DFT results

## trigonal Mo$_3$S$_2$Te$_4$ (space group P3m1, No. 156)
r2SCAN+rVV10 results
lowest optical phonon at the zone centre (negative if imaginary): 12.94 cm⁻¹

## Nb3Te0.25Pb0.75 (space group Pm-3n), random alloy
r²SCAN results
energy of formation: -0.06 eV/atom

## trigonal Sn$_3$S$_2$Te$_4$ (space group P3m1, No. 156), +3% [11$\bar{2}$0] uniaxial strain
vdW-DF-C09 results
density of states within about 0.2 eV of the Fermi level: 0.420 states/eV per atom

## orthorhombic Sr$_3$Mg$_4$Au$_4$ (space group Immm, No. 71)
r²SCAN results
field gradient Vzz (Mg): -0.64 ×10²¹ V/m²
field gradient's asymmetry (Mg): 0.43
quadrupole coupling size (Mg): 3.09 MHz
highest NQR line (Mg): 0.896 MHz

## palladosilicide (Pd$_2$Si)
GGA-PBEsol results
density of states within about 0.4 eV of the Fermi level: 0.216 states/eV per atom
Young's modulus (Hill average): 168.4 GPa
elastic constant C11: 278.1 GPa
elastic constant C12: 181.2 GPa
elastic constant C13: 179.2 GPa
elastic constant C33: 222.1 GPa

## Mg2Ge3O8 (space group P63mc), (0001) surface
r²SCAN results
remark: may be polar
surface energy: 1.20 J/m2

## hexagonal Ti (space group P6$_3$/mmc, No. 194)
r²SCAN results
bulk modulus: 108 GPa
measured: Ti (hexagonal, P63/mmc): bulk modulus 105 GPa

## amorphous Co$_{64}$B$_{27}$Mo$_9$
r²SCAN results
remark: a learned potential made the glass
density: 8.38 g/cm³

## cubic GdCu$_4$Au (space group F$\bar{4}$3m, No. 216)
r²SCAN results
energy of formation: -0.31 eV/atom

## cubic TiMnPtTl (space group F$\bar{4}$3m, No. 216)
HSE results
remark: doubtful
net moment: 0.81 μB/atom

## orthorhombic TiPt$_2$Zn (space group Pmmn, No. 59)
r²SCAN results
quadrupole coupling size (Zn): 3.49 MHz
highest NQR line (Zn): 0.992 MHz

## NiAgSn6 (space group P3)
DFT-LDA results
density of states within about 0.4 eV of the Fermi level: 0.458 states/eV per atom